Simulation summary

| compound | space group | method | result |
|---|---|---|---|
| CeMg$_{2}$H$_{7}$ (cerium magnesium hydride) | P4$_{1}$2$_{1}$2, no. 92 | r2SCAN meta-GGA | cerium 5d occupation number per atom 2.1; barycentre of the filled part of the Ce 5d band referenced to the valence band edge E$_{v}$ -4.38 eV; cerium 4f occupation number per atom 1.2; barycentre of the filled part of the Ce 4f band referenced to the valence band edge E$_{v}$ -0.42 eV; hydrogen 1s occupation number per atom 1.4; barycentre of the filled part of the H 1s band referenced to the valence band edge E$_{v}$ -4.47 eV |
| Ba$_{4}$Zn$_{3}$Ge (barium zinc germanide) | Pmm2, no. 25 | r2SCAN meta-GGA | barium 5p occupation number per atom 6.0; band center ε_5p − E$_{F}$ of occupied Ba states -14.28 eV; zinc 3d occupation number per atom 10; band center ε_3d − E$_{F}$ of occupied Zn states -7.25 eV; germanium 4s occupation number per atom 1.8; band center ε_4s − E$_{F}$ of occupied Ge states -7.68 eV |
| Hf$_{2}$GeSb | P6$_{3}$/mmc, no. 194 | r2SCAN meta-GGA | hafnium 5d occupation number per atom 3.0; band center ε_5d − E$_{F}$ of occupied Hf states -2.66 eV; germanium 4s occupation number per atom 1.3; band center ε_4s − E$_{F}$ of occupied Ge states -9.10 eV; germanium 4p occupation number per atom 3.2; band center ε_4p − E$_{F}$ of occupied Ge states -2.87 eV |
| Ba$_{2}$NpO$_{5}$ (barium neptunium oxide) | C2/c, no. 15 | r2SCAN+U | oxygen 2p occupation number per atom 4.8; barycentre of the filled part of the O 2p band referenced to the valence band edge E$_{v}$ -1.74 eV |
| intermetallic Y$_{3}$Ir$_{2}$In | P4/mmm, no. 123 | r2SCAN meta-GGA | yttrium 4d occupation number per atom 2.1; band center ε_4d − E$_{F}$ of occupied Y states -2.75 eV; iridium 5d occupation number per atom 8.1; band center ε_5d − E$_{F}$ of occupied Ir states -2.75 eV; indium 5s occupation number per atom 1.2; band center ε_5s − E$_{F}$ of occupied In states -5.61 eV |
| Ag2SeO3 | P21/c | r2SCAN meta-GGA | silver 4d occupation number per atom 9.9; barycentre of the filled part of the Ag 4d band referenced to the valence band edge E$_{v}$ -1.78 eV; selenium 4p occupation number per atom 2.2; barycentre of the filled part of the Se 4p band referenced to the valence band edge E$_{v}$ -5.42 eV; oxygen 2p occupation number per atom 4.9; barycentre of the filled part of the O 2p band referenced to the valence band edge E$_{v}$ -3.59 eV |
| La2MgPd4Ge3 | P-4m2 | r2SCAN meta-GGA | lanthanum 5d occupation number per atom 2.1; band center ε_5d − E$_{F}$ of occupied La states -2.35 eV; lanthanum 4f occupation number per atom 0.2; band center ε_4f − E$_{F}$ of occupied La states -1.94 eV; palladium 4d occupation number per atom 9.3; band center ε_4d − E$_{F}$ of occupied Pd states -3.52 eV |
| LaYPt4In2 | P-6m2 | r2SCAN meta-GGA | lanthanum 5d occupation number per atom 2.1; band center ε_5d − E$_{F}$ of occupied La states -2.72 eV; lanthanum 4f occupation number per atom 0.2; band center ε_4f − E$_{F}$ of occupied La states -2.36 eV; yttrium 4d occupation number per atom 2.0; band center ε_4d − E$_{F}$ of occupied Y states -2.95 eV |
| K3Mg2VF9 | P-3m1 | r2SCAN+U | potassium 3p occupation number per atom 6.0; barycentre of the filled part of the K 3p band referenced to the valence band edge E$_{v}$ -14.19 eV; vanadium 3d occupation number per atom 3.4; barycentre of the filled part of the V 3d band referenced to the valence band edge E$_{v}$ -0.80 eV; fluorine 2p occupation number per atom 5.8; barycentre of the filled part of the F 2p band referenced to the valence band edge E$_{v}$ -6.07 eV |
| InSe3 | P1 | r2SCAN+rVV10 | indium 5s occupation number per atom 1.1; barycentre of the filled part of the In 5s band referenced to the valence band edge E$_{v}$ -6.16 eV; indium 5p occupation number per atom 1.6; selenium 4p occupation number per atom 4.3; barycentre of the filled part of the Se 4p band referenced to the valence band edge E$_{v}$ -2.92 eV |
| Rh$_{3}$SiB | P2$_{1}$/m, no. 11 | r2SCAN meta-GGA | rhodium 4d occupation number per atom 8.3; band center ε_4d − E$_{F}$ of occupied Rh states -3.06 eV; silicon 3p occupation number per atom 2.6; band center ε_3p − E$_{F}$ of occupied Si states -4.50 eV; boron 2p occupation number per atom 2.3; band center ε_2p − E$_{F}$ of occupied B states -5.20 eV |
| SrScRuO6 | P312 | r2SCAN meta-GGA | scandium 3d occupation number per atom 1.2; band center ε_3d − E$_{F}$ of occupied Sc states -3.15 eV; ruthenium 4d occupation number per atom 5.2; band center ε_4d − E$_{F}$ of occupied Ru states -5.68 eV; oxygen 2p occupation number per atom 4.8; band center ε_2p − E$_{F}$ of occupied O states -2.71 eV |
| AgTeS$_{2}$O$_{8}$ | C2/m, no. 12 | r2SCAN+rVV10 | silver 4d occupation number per atom 9.9; barycentre of the filled part of the Ag 4d band referenced to the valence band edge E$_{v}$ -0.96 eV; tellurium 5s occupation number per atom 1.9; barycentre of the filled part of the Te 5s band referenced to the valence band edge E$_{v}$ -10.12 eV; tellurium 5p occupation number per atom 2.2; barycentre of the filled part of the Te 5p band referenced to the valence band edge E$_{v}$ -4.16 eV |
| BaScNi$_{4}$P$_{4}$ (barium scandium nickel phosphide) | P4/mmm, no. 123 | r2SCAN meta-GGA | barium 5p occupation number per atom 6.0; band center ε_5p − E$_{F}$ of occupied Ba states -13.68 eV; scandium 3d occupation number per atom 2.0; band center ε_3d − E$_{F}$ of occupied Sc states -2.68 eV; nickel 3d occupation number per atom 8.9; band center ε_3d − E$_{F}$ of occupied Ni states -2.56 eV |
| NbAsSe3 | Pnma | r2SCAN+rVV10 | niobium 4d occupation number per atom 4.1; band center ε_4d − E$_{F}$ of occupied Nb states -2.43 eV; arsenic 4s occupation number per atom 1.8; band center ε_4s − E$_{F}$ of occupied As states -11.27 eV; arsenic 4p occupation number per atom 2.8; selenium 4p occupation number per atom 4.3 |
| intermetallic Nb$_{12}$Sn$_{3}$Bi | Pmmm, no. 47 | r2SCAN meta-GGA | niobium 4d occupation number per atom 4.3; band center ε_4d − E$_{F}$ of occupied Nb states -1.73 eV; tin 5s occupation number per atom 1.2; band center ε_5s − E$_{F}$ of occupied Sn states -8.27 eV; tin 5p occupation number per atom 2.8; band center ε_5p − E$_{F}$ of occupied Sn states -3.11 eV |